According to r2SCAN, orthorhombic ordered Mg0.5Zn1.5Ag (Fmmm) has a colour CIELAB (L*) of 88, a colour CIELAB (a*) of 0.00, a colour CIELAB (b*) of -1 and a colour CIELAB (C*) of 1. At the r²SCAN+rVV10 level, P63/mmc Re(0001) on P42/nmc ZrO2(101) shows a shortest distance across of 2.19 Å and an interface dipole of 0.833 eV. According to r²SCAN+rVV10, P-62m Pd2Si(10-10) on R-3m CaCN2(11-20) has a shortest distance across of 1.85 Å and an interface dipole of 1.98 eV. At the r2SCAN level, tetragonal Zn4AuAg4 (I4/mmm) shows a field gradient Vzz (Ag) of 3.37 ×10²¹ V/m², a field gradient's asymmetry (Ag) of 0.12, a field gradient Vzz (Zn) of 0.47 ×10²¹ V/m², a field gradient's asymmetry (Zn) of 0.25, a quadrupole coupling size (Zn) of 1.37 MHz and a highest NQR line (Zn) of 0.407 MHz. According to PET-OMat-S (machine-learned potential), tetragonal ScK2H5 (P4/mmm) (same cell size and shape as K2AlH5) has an elastic constant C44 of 14.79 GPa, a Poisson's ratio (Hill average) of 0.323, a longitudinal speed of sound in a polycrystal of 5.130 km/s, a transverse speed of sound in a polycrystal of 2.624 km/s and an elastic Debye temperature of 348.2 K. According to r2SCAN, monoclinic NbYbLa2O6 (P2_1/c) has a volume of 14 Å³/atom. According to SCAN, monoclinic TaGeSi (C2/m) (remark: doubtful: it includes the strain energy of another functional's geometry) has a formation energy of -0.3 eV/atom. At the rigid-ion Morse (force field) level, monoclinic TiCaGe2O7 (C2) (remark: without LO-TO splitting) shows a highest zone-center phonon of 924 cm-1. At the r²SCAN+rVV10 level, a film of CaZnF4(112) on TeO2(110) shows a work of separation of 0.616 J/m², a shortest distance across of 1.94 Å and an interface dipole of 1.46 eV. At the r2SCAN level, tetragonal HfSrBaO4 (I4mm) shows an electrons per atom (filled shells, Ba 5p) of 5.9, a band centre from the valence band top (filled shells, Ba 5p) of -10.44 eV, an electrons per atom (filled shells, Hf 5d) of 1.8, a band centre from the valence band top (filled shells, Hf 5d) of -2.74 eV, an electrons per atom (filled shells, O 2p) of 5.2 and a band centre from the valence band top (filled shells, O 2p) of -1.50 eV. At the r²SCAN + spin-orbit coupling level, K3CrO3F3 (R3) shows a valence spin splitting of 4 meV and a conduction spin splitting of 0.00 meV. According to r2SCAN, rhombohedral Gd6PoO12 (R-3) has a Neel temperature of 2.7 K, a mean field temperature of 9.7 K and a Curie Weiss temperature of -27 K. According to PBEsol, tetragonal LiAuZr (I4mm) has a density of 9.447 g/cm³, a mean distance to the nearest neighbour of 2.756 Å, a lattice constant a of 3.419 Å, a lattice constant c of 8.876 Å and a mean distance from the Li site to its 10 nearest neighbours of 2.853 Å. According to r2SCAN, Ba2RuRhGa6 (Immm) has a mean Bader basin volume (Ba) of 27.3 Å³, a mean Bader basin volume (Ru) of 21.9 Å³, a mean Bader basin volume (Rh) of 22.1 Å³ and a mean Bader basin volume (Ga) of 20.9 Å³. According to r2SCAN, orthorhombic In4AuSr (Pmma) has a unscreened plasma energy of free electrons of 4.75 eV, a least unscreened plasma energy over polarisations of 4.45 eV, a lowest plasmon of 10.62 eV, a plasmonic quality −ε1/ε2 at 633 nm of 0.50, a sunlight absorbed by an opaque piece of 27 % and a daylight through a 10 nm film of 16 %. According to r2SCAN, CaMg3Pd (Pnma) has an interband ε2 (0.5 eV) of 118, an interband ε2 (0.75 eV) of 65, an interband ε2 (1 eV) of 34, an interband ε2 (1.25 eV) of 20, an interband ε2 (1.5 eV) of 12 and an interband ε2 (2 eV) of 5.4.